First-principles data

## Ti3W (Cmcm)
PBEsol + SOC results
electrical resistivity along the a axis at 300 K: 120 μΩ-cm
300 K resistivity in the b direction: 120 μΩ-cm
c-axis resistivity at 300 K: 120 μΩ-cm

## Hf2Mn3Ge (P63/mmc, No. 194)
r²SCAN results
magnetization M: 0.0 Bohr magnetons per atom